Computed values

| crystal | symmetry | functional | result |
|---|---|---|---|
| Co$_{12}$PdRu$_3$ | No. 187 | MACE-MPA-0 (machine-learned potential) | volume of the conventional unit cell (16 atoms) 189.9 Å³ |
| MgNiN | No. 131 | r²SCAN | volume of the conventional unit cell (Z = 2) 71.40 Å³ |
| half-Heusler YPtSb | - | GGA-PBEsol | volume of the conventional unit cell (12 atoms) 278.4 Å³; volume per atom 23.20 Å³ |
| Cs$_2$Rb$_3$Li$_2$F$_7$ | No. 139 | r2SCAN+rVV10 | volume of the conventional unit cell (Z = 2) 525.6 Å³ |
| C15 LaOs2 | Fd-3m | r²SCAN | volume of the conventional unit cell (Z = 8) 460.8 Å³ |
| KScW$_2$O$_8$ | No. 12 | r²SCAN | volume of the conventional unit cell 590.9 Å³; number of atoms in the cell 48; volume per atom 12.31 Å³ |
| Mg$_2$PN$_3$ | No. 36 | HSE | volume of the conventional unit cell 256.8 Å³; number of formula units Z 4 |
| RbYTlInI$_6$ | No. 146 | PET-MAD-S 1.6 (machine-learned potential) | volume of the conventional unit cell (hexagonal axes) 1455 Å³; number of atoms in the cell 30 |